DFT results

| Crystal | Space group | Theory | Stiffness matrix element C11 [GPa] | Stiffness matrix element C12 [GPa] | Stiffness matrix element C13 [GPa] | Stiffness matrix element C33 [GPa] | Stiffness matrix element C44 [GPa] |
|---|---|---|---|---|---|---|---|
| SrNi2Al9 | P6/mmm | DFT (r2SCAN) | 160 | 69.2 | 40.9 | 171 | 59.7 |